Computed values

Au1 Ni4 Tb1 (space group #216) by r2SCAN meta-GGA (remark: 4f moments left out) → largest local moment 0.41 μB, saturation magnetisation μ_0M_s 0.19 T, absolute DOS spin polarization at E$_F$ 71 %, energy advantage of parallel spin alignment over the best alternative arrangement 5 meV per magnetic atom
Ag1 P1 Se1 (space group #62), (010) surface by r2SCAN meta-GGA → surface energy σ 0.28 J m-2
Ge2 La1 Mn1 Nb1 (space group #119) by r2SCAN meta-GGA → μ_La -0.11 μB, μ_Nb -0.44 μB, μ_Mn 3.66 μB
Cd2 Cl9 Cs3 Pu1 (space group #164) by r²SCAN+rVV10 → magnetic moment 0.00 Bohr magnetons per atom
β-Al$_{1.25}$In$_{0.25}$Ga$_{0.5}$O$_3$/β-Ga$_2$O$_3$ heterostructure, pseudomorphic on β-Al$_{0.75}$In$_{0.25}$GaO$_3$(001) by a dielectric-dependent hybrid with spin–orbit coupling (remark: this method failed a lab check: barrier for holes) → ΔE$_v$ (β-Al$_{1.25}$In$_{0.25}$Ga$_{0.5}$O$_3$ relative to β-Ga$_2$O$_3$) -0.233 eV
Ge1 In1 Li2 Sr1 (space group #107) by BEEF-vdW → E$_f$ -0.35 eV per atom
Pt1 Si1 Tb1 (space group #62) by r2SCAN meta-GGA → electric field gradient V$_{zz}$ at Si 2.45 ×10²¹ V/m², asymmetry parameter of the electric field gradient at Si 0.11
tetragonal CsAgO (110)/tetragonal CuGaS$_2$ (101) heterointerface by r²SCAN+rVV10 with HSE06 band edges → ΔE$_v$ (CsAgO relative to CuGaS$_2$) -0.352 eV, ΔE$_c$ (CsAgO relative to CuGaS$_2$) 0.197 eV
C3 Np2 (space group #220) by r2SCAN meta-GGA → density of states at the Fermi level 0.42 per eV per atom
Ho3 S6 Tb1 (space group #11), zirconium substituting for terbium ($\mathrm{Zr_{Tb}}$) by r²SCAN with HSE06 band edges (remark: further charges may be stable) → no-phonon line energy for hole trapping by the defect in charge state 0 1.49 eV, E$_{rel}$ (h⁺ capture at q = 0) 0.30 eV, avg. phonon energy (h⁺ capture at q = 0) 30 meV, lower-bound estimate of the Huang–Rhys parameter S for hole trapping in charge state 0 10.1, classical barrier ΔE$_b$ for non-radiative hole capture in the 0 charge state 1.18 eV, peak emission energy E$_{em}$ for hole capture at charge 0 (if radiative) 1.19 eV
scheelite CaWO$_4$ (001)/tetragonal WO$_3$ (001) heterointerface by r²SCAN+rVV10 with HSE06 band edges → ΔE$_v$ (CaWO$_4$ relative to WO$_3$) -0.800 eV, ΔE$_c$ (CaWO$_4$ relative to WO$_3$) 3.12 eV
Ag5 Al5 Ba2 (space group #47) by r2SCAN meta-GGA → average volume per atom 21.7 Å3/atom
Nb1 Ni2 Ru1 (space group #123) by r2SCAN meta-GGA → Nb 4d partial density of states at the Fermi level per eV per Nb atom 0.22, Ni 3d partial density of states at the Fermi level per eV per Ni atom 0.80, Ru 4d partial density of states at the Fermi level per eV per Ru atom 0.60
8H-ZnS, sulfur interstitial ($\mathrm{S_{i}}$), Δμ at the growth limit of lowest defect ΔH$_f$ by r²SCAN with HSE06 band edges (remark: further charges may be stable) → defect formation energy with E$_F$ halfway between the VBM and CBM 2.25 eV
o-SiP, T = 600 K by r²SCAN+rVV10 → κ-weighted median phonon group velocity for transport along the most conductive direction 3.4 km/s, κ-weighted median phonon lifetime for transport along the most conductive direction 16 ps
Cl1 Ga3 Ge3 Na4 O12 (space group #218) by r2SCAN meta-GGA → electric field gradient V$_{zz}$ at O 10.0 ×10²¹ V/m², asymmetry parameter of the electric field gradient at O 0.55, absolute value of eQV_zz/h at the oxygen nucleus 6.20 MHz, maximum oxygen nuclear quadrupole resonance (NQR) frequency 1.77 MHz, electric field gradient V$_{zz}$ at Cl 0.00 ×10²¹ V/m²